Computed values

Formula & Symmetry & Theory & Remark & Result \\
\hline
SrCdH2O2F2 & Pm & r²SCAN+D3(BJ)-ATM & - & conventional cell volume 102.8 Å³; number of formula units Z 1 \\
In2SSe3Zn & Cm & PET-OMat-S (machine-learned potential) & - & conventional cell volume 384.5 Å³; number of atoms in the cell 14 \\
Cr2MnNi2Pt3 & Cmmm & PET-OMat-S (machine-learned potential) & not the ground state & conventional cell volume (16 atoms) 215.6 Å³ \\
strontium orthoborate & C2/m & DFT-r2SCAN & - & conventional cell volume (22 atoms) 293.5 Å³; volume per atom 13.34 Å³ \\
VMnAl & I4mm & MACE-MPA-0 (machine-learned potential) & - & conventional cell volume (6 atoms) 77.25 Å³; volume per atom 12.87 Å³ \\
CaIrRuSi2 & I-4m2 & r²SCAN+SOC & - & conventional cell volume 167.7 Å³; number of atoms in the cell 10 \\
AlF6MgTl & Imma & DFT-PBE & - & conventional cell volume (Z = 4) 522.0 Å³ \\
ZnVO3 & Cmcm & DFT-HSE06 & - & conventional cell volume (20 atoms) 278.9 Å³ \\
KAm(NH2)4 & C2/c & DFT-r2SCAN & - & conventional cell volume (56 atoms) 649.0 Å³ \\
CuScSe2SnTe & Cmcm & DFT-r2SCAN & - & conventional cell volume (Z = 4) 577.4 Å³ \\
CoF7Sn & P-1 & r²SCAN+U+rVV10 & - & conventional cell volume (18 atoms) 223.7 Å³ \\
NiPt & Cmm2 & DFT-r2SCAN & - & conventional cell volume (24 atoms) 318.7 Å³; volume per atom 13.28 Å³ \\
MoS8W3 & P-6m2 & PBE+D3(BJ) & - & conventional cell volume 208.8 Å³; number of formula units Z 1 \\
Al5IrNi3Ru & P1 & PET-OMat-S (machine-learned potential) & - & conventional cell volume 138.0 Å³; number of atoms in the cell 10; volume per atom 13.80 Å³ \\
Si4TaZr5 & P4/m & HISS & - & conventional cell volume (10 atoms) 179.7 Å³ \\
FeNb2Si3 & P6_3/mmc & DFT-r2SCAN & - & conventional cell volume 157.6 Å³; number of atoms in the cell 12 \\
Ta4NbMo2 & Cmmm & HSE12 & - & conventional cell volume 247.6 Å³; number of atoms in the cell 14 \\
rock-salt calcium selenide & Fm-3m & DFT-PBEsol & - & conventional cell volume 202.9 Å³; number of atoms in the cell 8; volume per atom 25.36 Å³ \\
Fe6IrSn & C2/m & DFT-r2SCAN & - & conventional cell volume 213.0 Å³; number of atoms in the cell 16; volume per atom 13.31 Å³ \\
2H-tin(IV) sulfide & - & PBE+D3(BJ) & - & conventional cell volume 67.28 Å³; number of atoms in the cell 3; volume per atom 22.43 Å³ \\
thallous bromide & P-6m2 & DFT-PBE & - & conventional cell volume 743.7 Å³; number of formula units Z 7 \\
CrMo2O8Tl & P-3m1 & PBE+U & - & conventional cell volume 217.3 Å³; number of atoms in the cell 12 \\
Na2Li2CaP2 & R-3m & DFT-PBEsol & - & conventional cell volume (hexagonal axes) 402.2 Å³; number of formula units Z 3; volume per atom 19.15 Å³ \\
Pd3Cu & Cmmm & PET-OMAD-S (machine-learned potential) & - & conventional cell volume (Z = 2) 110.8 Å³ \\